First-principles data

Compound; Symmetry; Method; Remark; Bulk over shear modulus; Longitudinal sound speed [km/s]; Transverse sound speed [km/s]; Mean sound speed [km/s]; Debye temperature [K]; Minimum lattice thermal conductivity [W/(m K)]
Ta2Fe3Ga; P63/mmc; r2SCAN; metallic, and in good metals electrons carry most of the heat; 1.78; 5.20; 2.95; 3.28; 409; 1.1
YOs4P12; Im-3; r2SCAN; metallic, and in good metals electrons carry most of the heat; 1.62; 6.68; 3.89; 4.31; 515; 1.3
Sr2MgIr3Ga4; P-4m2; r2SCAN; metallic, and in good metals electrons carry most of the heat; 3.49; 3.95; 1.80; 2.03; 223; 0.57
V3O2F6; P-1; r2SCAN+U; -; 1.80; 6.28; 3.55; 3.95; 519; 1.5
ScNiC2; Amm2; r2SCAN; metallic, and in good metals electrons carry most of the heat; 1.75; 8.01; 4.56; 5.07; 688; 2.0
CrNi2Pt; I-4m2; r2SCAN; metallic, and in good metals electrons carry most of the heat; 1.90; 5.25; 2.92; 3.25; 419; 1.2
Y2Se2S; Cmcm; r2SCAN; -; 2.14; 4.94; 2.65; 2.96; 302; 0.67
Ti2NiAs2; P63/mmc; r2SCAN; metallic, and in good metals electrons carry most of the heat; 2.27; 5.88; 3.10; 3.46; 415; 1.1
Sr2IrCuGa4; Amm2; r2SCAN; metallic, and in good metals electrons carry most of the heat; 1.94; 3.87; 2.14; 2.39; 257; 0.60
Ta4AlGeC2; P-6m2; r2SCAN; metallic, and in good metals electrons carry most of the heat; 1.96; 5.35; 2.95; 3.29; 404; 1.1
Bi2MgTe4; R-3m; r2SCAN+rVV10; -; 1.70; 2.87; 1.65; 1.83; 170; 0.34
MnSn2(BO3)2; C2/m; r2SCAN+U+rVV10; -; 1.86; 3.64; 2.04; 2.27; 286; 0.77
Ba2ZrSeS3; Immm; r2SCAN+rVV10; -; 2.03; 4.69; 2.56; 2.85; 277; 0.58
ordered AuIn0.5Ga0.5; P21/m; r2SCAN; metallic, and in good metals electrons carry most of the heat; 3.51; 3.19; 1.45; 1.64; 181; 0.47
La2Pd4CuZn3; P-4m2; r2SCAN; metallic, and in good metals electrons carry most of the heat; 5.05; 3.92; 1.55; 1.76; 196; 0.55
Sr9Cu2Zn4O14; C2/m; r2SCAN; -; 2.16; 5.37; 2.87; 3.21; 384; 1.0
Ca3C3S; Cm; r2SCAN; -; 1.78; 6.37; 3.61; 4.02; 461; 1.1
YCoIrB2; I-4m2; r2SCAN; metallic, and in good metals electrons carry most of the heat; 1.34; 5.55; 3.39; 3.75; 475; 1.2
ordered Hf0.875Zr0.125O2; P-1; r2SCAN; -; 2.00; 5.96; 3.27; 3.64; 479; 1.4
GeSbS; C2/m; r2SCAN+rVV10; -; 2.57; 2.96; 1.50; 1.68; 169; 0.38
CeUSbN2; I4mm; r2SCAN; metallic, and in good metals electrons carry most of the heat; 1.77; 4.04; 2.30; 2.55; 283; 0.67
Sc4CoRh3; Pmmm; r2SCAN; metallic, and in good metals electrons carry most of the heat; 2.17; 5.60; 2.99; 3.34; 392; 1.0
VZnGa; P4/nmm; r2SCAN; metallic, and in good metals electrons carry most of the heat; 1.71; 4.95; 2.84; 3.15; 383; 0.99
NbMnIrAl; F-43m; r2SCAN; -; 1.87; 6.19; 3.46; 3.85; 474; 1.2
SrCrMnP2; I-4m2; r2SCAN; metallic, and in good metals electrons carry most of the heat; 1.66; 4.90; 2.83; 3.15; 349; 0.82
La2VIr4Si3; P-4m2; r2SCAN; metallic, and in good metals electrons carry most of the heat; 2.36; 4.93; 2.57; 2.87; 328; 0.82
Sn2Se3S; P-1; r2SCAN+rVV10; -; 1.65; 3.24; 1.88; 2.08; 209; 0.44
NiPdBi2; P-3m1; r2SCAN; metallic, and in good metals electrons carry most of the heat; 3.19; 3.51; 1.65; 1.85; 200; 0.50
Ca5Sn3O; I4/mcm; r2SCAN; metallic, and in good metals electrons carry most of the heat; 1.55; 4.29; 2.53; 2.80; 274; 0.56
TmRh3B2; P6/mmm; r2SCAN; metallic, and in good metals electrons carry most of the heat; 2.00; 5.99; 3.28; 3.66; 465; 1.3
Ti2WC3; C2/m; r2SCAN; metallic, and in good metals electrons carry most of the heat; 1.39; 8.34; 5.06; 5.59; 769; 2.2
LaMg6In2; P4/mmm; r2SCAN; metallic, and in good metals electrons carry most of the heat; 1.69; 4.62; 2.66; 2.95; 301; 0.65